Computed values

BaGaBO3F2 in P63/m / DFT (r2SCAN) / static k value 9.6
IrCsO2 in P-3m1 / r²SCAN+D3(BJ)-ATM / static k value 13.6
Y3AlN4 in R3m / DFT-PBEsol / static k value 13.4
Sc(H2PO4)3 in R3c / DFT (r2SCAN) / static k value 5.2